GGA-PBE run on orthorhombic Mn2FePtNi4 (Pmm2) (remark: another spin order may be lower) finished: magnetic moment per formula unit = 10.96 μB
GGA-PBEsol run on tetragonal Ru4Co5 (I4/mmm) (remark: another spin order may be lower) finished: total spin moment = 1.07 μB per formula unit
r²SCAN run on LiLaTi2Te6 (Cmc21) finished: net magnetic moment = 0.00 μB per formula unit
r²SCAN run on Ag6Ta5TeF36 (Pm) finished: total magnetic moment per formula unit = 0.00 μB
HSE run on monoclinic Mo2VTe6 (C2/m) (remark: other calculations of this phase find no net moment) finished: total magnetic moment per formula unit = 1.97 μB
DFT-LDA run on trigonal Ba2TiVS6 (P-3m1) finished: magnetic moment = 0.07 μB per formula unit
HSE06+D3 run on BS (R3m) finished: magnetic moment = 0.00 μB per formula unit
r²SCAN run on rhombohedral CdAlGe3Si3AsSe (R3m) finished: magnetic moment = 0.00 μB per formula unit